Computed values

| Crystal | Symmetry | System | expt. | Functional | Remark | Result |
|---|---|---|---|---|---|---|
| Au2InGe (gold indium germanide) | R-3m | - | - | r²SCAN | - | convex hull distance ΔE_hull 111 meV/atom; cohesion energy 3.31 eV atom⁻¹; total density of states (TDOS) at E_F 0.40 per eV per atom; bare Sommerfeld coefficient 3.72 mJ/(mol K²); D_calc 11.52 g/cm3; DFT+SOC formation energy -0.030 eV atom⁻¹ |
| HfW2CrN2 | P4mm | - | - | PBEsol+DMFT | - | electronic heat capacity coefficient 4.752 mJ/(mol K²) |
| Ta2O5 (tantalum oxide) | Cm | - | Ta2O5 (β): standard entropy 143.1 J/(mol K) (298 K) | r²SCAN | - | S_vib at 50 K 10.5 J/(mol K); S_vib at 100 K 34.3 J/(mol K); S_vib at 200 K 86.1 J/(mol K); S_vib at 298 K 131.6 J/(mol K); S_vib at 600 K 233.8 J/(mol K); S_vib at 1000 K 317.8 J/(mol K) |
| Ti6IrBi intermetallic | Pm-3 | at 6 GPa | - | PBEsol+DMFT | - | electronic heat capacity coefficient 26.864 mJ/(mol K²) |
| RbCuCl3 (rubidium copper chloride) | I4/mcm | (100) slab, t_film = 3.5 Å | - | PBEsol+DMFT | doubtful: the k-mesh, or the interpolation on it, may be too coarse | electronic heat capacity coefficient 4.870 mJ/(mol K²) |
| Nd3Si2O8Cl | Pnma | - | - | r²SCAN | - | constant-volume heat capacity (Cv, 50 K) 45 J/(mol K); constant-volume heat capacity (Cv, 100 K) 118 J/(mol K); constant-volume heat capacity (Cv, 200 K) 207 J/(mol K); constant-volume heat capacity (Cv, 298 K) 255 J/(mol K); constant-volume heat capacity (Cv, 600 K) 316 J/(mol K); constant-volume heat capacity (Cv, 1000 K) 336 J/(mol K) |
| Ce4PuN5 (cerium plutonium nitride) | I4/mmm | - | - | r²SCAN | - | convex hull distance ΔE_hull 16 meV/atom; cohesion energy 5.97 eV atom⁻¹; total density of states (TDOS) at E_F 0.83 per eV per atom; bare Sommerfeld coefficient 19.7 mJ/(mol K²); D_calc 9.03 g/cm3; DFT+SOC formation energy -1.670 eV atom⁻¹ |
| Nb4VGe3 (niobium vanadium germanide) | I4/mcm | - | - | r²SCAN | - | convex hull distance ΔE_hull 0.0 meV/atom; cohesion energy 5.80 eV atom⁻¹; total density of states (TDOS) at E_F 0.34 per eV per atom; bare Sommerfeld coefficient 6.32 mJ/(mol K²); D_calc 8.29 g/cm3 |
| Pd3AuSb8 (palladium gold antimonide) | R-3 | (0001) slab, t_film = 7.5 Å | - | PBEsol+DMFT | - | electronic heat capacity coefficient 14.20 mJ/(mol K²) |
| Sc5In2Ga2 | Cmce | - | - | r²SCAN | - | convex hull distance ΔE_hull 57 meV/atom; cohesion energy 3.95 eV atom⁻¹; total density of states (TDOS) at E_F 0.78 per eV per atom; bare Sommerfeld coefficient 16.65 mJ/(mol K²); D_calc 4.96 g/cm3 |
| GeSi3O8 | Immm | - | - | r2SCAN, quasi-harmonic to first order, at constant pressure, with the electrons' part, if any | - | C_P (r²SCAN, T = 300 K) 178 J/(mol K) |
| NbRuRhZn | F-43m | - | - | r²SCAN | - | convex hull distance ΔE_hull 0.0 meV/atom; cohesion energy 5.42 eV atom⁻¹; total density of states (TDOS) at E_F 0.10 per eV per atom; bare Sommerfeld coefficient 0.92 mJ/(mol K²); D_calc 10.36 g/cm3 |
| Ti3Nb3C2As2 | Cm | - | - | PBEsol+DMFT | - | electronic heat capacity coefficient 14.09 mJ/(mol K²) |
| CoNi intermetallic | P-3m1 | - | - | r²SCAN | - | convex hull distance ΔE_hull 22 meV/atom; cohesion energy 4.69 eV atom⁻¹; total density of states (TDOS) at E_F 0.72 per eV per atom; bare Sommerfeld coefficient 3.38 mJ/(mol K²); D_calc 9.21 g/cm3 |
| double perovskite Sr2NiWO6 | I4/m | - | - | harmonic phonons (r2SCAN, with PBEsol+U's Born charges) | - | band-edge frequency ratio f_upper/f_lower of the first phononic bandgap calculated with r2SCAN (1 if no gap exists) 1.22; zero-point energy (r2SCAN) 59.9 meV/atom; DFT (r2SCAN) vibrational entropy at T = 298 K 227 J/(mol K); r2SCAN harmonic phonon heat capacity at 298 K 198 J/(mol K) |
| MnCu3Zn12 intermetallic | P4/mmm | - | - | r²SCAN | - | convex hull distance ΔE_hull 32 meV/atom; cohesion energy 2.10 eV atom⁻¹; total density of states (TDOS) at E_F 0.26 per eV per atom; bare Sommerfeld coefficient 9.9 mJ/(mol K²); D_calc 8.04 g/cm3 |
| MAX-phase Ti2GaC | - | - | - | PBEsol+DMFT | - | electronic heat capacity coefficient 3.440 mJ/(mol K²) |
| Ni4IrGa5 intermetallic | P4/mmm | - | - | r²SCAN | - | convex hull distance ΔE_hull 53 meV/atom; cohesion energy 4.36 eV atom⁻¹; total density of states (TDOS) at E_F 0.38 per eV per atom; bare Sommerfeld coefficient 9.0 mJ/(mol K²); D_calc 10.45 g/cm3; DFT+SOC formation energy -0.364 eV atom⁻¹ |
| Zr4MoCN4 | Imm2 | - | - | PBEsol+DMFT | - | electronic heat capacity coefficient 9.24 mJ/(mol K²) |
| CoV | Pm-3m | - | - | PBEsol+DMFT | - | electronic heat capacity coefficient 28.60 mJ/(mol K²) |
| NiAs-type TiAs | - | - | - | PBEsol+DMFT | - | electronic heat capacity coefficient 5.070 mJ/(mol K²) |
| PdGa | - | - | - | r²SCAN | - | relative volume of formation -13.5 %; formation enthalpy -128.0 kJ/mol; energy relative to competing phases -20 kJ/mol |
| tetragonal Sr3Ru2O7 | - | under biaxial strain of +2% in the (110) plane | unstrained Sr3Ru2O7 (Ccce): Sommerfeld coefficient 220 mJ/(mol K²) (zero magnetic field, low-temperature C/T) | PBEsol+DMFT | - | electronic heat capacity coefficient 55.14 mJ/(mol K²) |
| Ac3RhSe2 (actinium rhodium selenide) | Immm | - | - | r2SCAN+rVV10 | - | convex hull distance ΔE_hull 13 meV/atom; cohesion energy 5.46 eV atom⁻¹; total density of states (TDOS) at E_F 0.64 per eV per atom; bare Sommerfeld coefficient 9.00 mJ/(mol K²); D_calc 8.38 g/cm3; DFT+SOC formation energy -1.669 eV atom⁻¹ |